Within r2SCAN, K3TmV2O8 [P-3m1] (remark: has imaginary modes) is found to have a most negative phonon frequency of -48 cm-1, a highest phonon frequency ω<sub>max</sub> of 1012 cm-1 and a highest zone-center longitudinal optical phonon frequency of 1012 cm-1.